DFT results

Compound	Symmetry	Theory	Remark	Result	expt.
ZnMoO4·H2O	C2/c	r2SCAN	-	energy above the hull (EAH) 9 meV/atom; cohesive energy Ec 4.55 eV/atom; calculated density 3.75 g/cc	-
Rb2KAmCl6	R-3m	r2SCAN+rVV10	-	energy above the hull (EAH) 83 meV/atom; cohesive energy Ec 3.62 eV/atom; calculated density 3.07 g/cc; formation energy with SOC -2.323 eV/atom	-
K2CaNpF8	I-4m2	r2SCAN	-	energy above the hull (EAH) 29 meV/atom; cohesive energy Ec 5.04 eV/atom; calculated density 4.52 g/cc; formation energy with SOC -3.776 eV/atom	-
Fr3Ag3Bi2	R-3m	r2SCAN+rVV10	-	energy above the hull (EAH) 22 meV/atom; calculated density 7.52 g/cc; formation energy with SOC -0.279 eV/atom	-
SrBiO2Cl	Cmcm	r2SCAN	-	energy above the hull (EAH) 0.0 meV/atom; cohesive energy Ec 4.44 eV/atom; calculated density 6.03 g/cc; formation energy with SOC -2.153 eV/atom	-
C2H2K2N8O5	Pnna	r2SCAN+rVV10	-	energy above the hull (EAH) 593 meV/atom; cohesive energy Ec 4.28 eV/atom; calculated density 2.19 g/cc	-
HoTmAg2Te4	Cmm2	r2SCAN+rVV10	4f levels left out	energy above the hull (EAH) 0.0 meV/atom; calculated density 7.71 g/cc; formation energy with SOC -1.047 eV/atom	-
CaZn3O4	Cm	r2SCAN	-	energy above the hull (EAH) 100 meV/atom; cohesive energy Ec 4.16 eV/atom; calculated density 4.78 g/cc	-
Dy(H2PO2)3	C2/m	r2SCAN+rVV10	4f levels left out	energy above the hull (EAH) 75 meV/atom; calculated density 2.99 g/cc	-
C6H8N2O6	P-1	r2SCAN+rVV10	-	energy above the hull (EAH) 162 meV/atom; cohesive energy Ec 4.82 eV/atom; calculated density 1.72 g/cc	-
NaBaCeCl6	P-31c	r2SCAN+U	-	energy above the hull (EAH) 55 meV/atom; calculated density 2.90 g/cc	-
Ag2PdF8	C2/m	r2SCAN	-	energy above the hull (EAH) 37 meV/atom; cohesive energy Ec 2.89 eV/atom; calculated density 5.32 g/cc	-
Tl2AgBr2Cl2	Pmm2	r2SCAN+rVV10	-	energy above the hull (EAH) 78 meV/atom; cohesive energy Ec 2.71 eV/atom; calculated density 5.56 g/cc; formation energy with SOC -0.740 eV/atom	-
K3Sc3TcO8	R-3m	r2SCAN	-	energy above the hull (EAH) 0.0 meV/atom; cohesive energy Ec 5.70 eV/atom; calculated density 3.71 g/cc	-
Cs3RbV2Br9	C2/m	r2SCAN+U+rVV10	-	energy above the hull (EAH) 73 meV/atom; calculated density 4.14 g/cc	-
Rb2LuCuCl6	Fm-3m	r2SCAN+rVV10	-	energy above the hull (EAH) 24 meV/atom; cohesive energy Ec 3.95 eV/atom; calculated density 3.99 g/cc	-
CaSbO3	R3	r2SCAN	-	energy above the hull (EAH) 136 meV/atom; cohesive energy Ec 4.84 eV/atom; calculated density 5.00 g/cc; formation energy with SOC -2.198 eV/atom	-
CeAmPo6	Amm2	r2SCAN+rVV10	One compound that might be among its lowest competing phases, Ce10Po19 (structure by analogy, space group P4_2/n, with 58 atoms in its primitive cell), went uncalculated, so the energy above the hull may be too low	energy above the hull (EAH) 13 meV/atom	-
Ga2SiO4F2	Pnma	r2SCAN	-	energy above the hull (EAH) 0.0 meV/atom; cohesive energy Ec 5.26 eV/atom; calculated density 4.83 g/cc	-
Li2NiSn3O8	R-3m	r2SCAN+U	-	energy above the hull (EAH) 9 meV/atom; calculated density 5.58 g/cc; formation energy with SOC -1.920 eV/atom	-
C16H13N3O3	R3	r2SCAN+rVV10	-	energy above the hull (EAH) 235 meV/atom; cohesive energy Ec 5.20 eV/atom; calculated density 1.45 g/cc	-
monazite-type YPO4	-	r2SCAN	-	energy above the hull (EAH) 38 meV/atom; cohesive energy Ec 6.41 eV/atom; calculated density 4.48 g/cc	YPO4 (xenotime (zircon type), I41/amd): density = 4.307 g/cm³ (299 K, X-ray diffraction)
Cm2SnI2	P-3m1	r2SCAN+rVV10	-	energy above the hull (EAH) 5 meV/atom; cohesive energy Ec 4.09 eV/atom; calculated density 7.80 g/cc; total moment μ_tot 0.00 μB per formula unit; formation energy with SOC -1.125 eV/atom	-
Cs4K2CuSi2O8	P42/mnm	r2SCAN+U	-	energy above the hull (EAH) 0.0 meV/atom; calculated density 4.26 g/cc	-
PbUSn2S6	R3	r2SCAN+rVV10	-	energy above the hull (EAH) 153 meV/atom; cohesive energy Ec 4.24 eV/atom; calculated density 5.51 g/cc; formation energy with SOC -0.778 eV/atom	-
KCu4MgV3O13	P21/m	r2SCAN+U	-	energy above the hull (EAH) 3 meV/atom; calculated density 4.25 g/cc	-
Li2Sc2NpS6	C2/m	r2SCAN	-	energy above the hull (EAH) 36 meV/atom; cohesive energy Ec 4.98 eV/atom; calculated density 3.88 g/cc; formation energy with SOC -1.948 eV/atom	-
BaTaVO6	P3	r2SCAN	-	energy above the hull (EAH) 78 meV/atom; cohesive energy Ec 6.53 eV/atom; calculated density 5.80 g/cc; formation energy with SOC -3.002 eV/atom	-
RbBa2Cr2F11	I4/mmm	r2SCAN+U	-	energy above the hull (EAH) 1 meV/atom; calculated density 4.17 g/cc	-
C8H18Cl2N2O2Zn	P-1	r2SCAN+rVV10	-	energy above the hull (EAH) 162 meV/atom; cohesive energy Ec 4.11 eV/atom; calculated density 1.72 g/cc	-
Rb3La2UTe6	C2/m	r2SCAN+rVV10	-	energy above the hull (EAH) 0.0 meV/atom; cohesive energy Ec 4.24 eV/atom; calculated density 5.32 g/cc; formation energy with SOC -1.560 eV/atom	-
K3NdTm2S6	C2/m	r2SCAN+rVV10	4f levels left out	energy above the hull (EAH) 7 meV/atom; calculated density 4.29 g/cc	-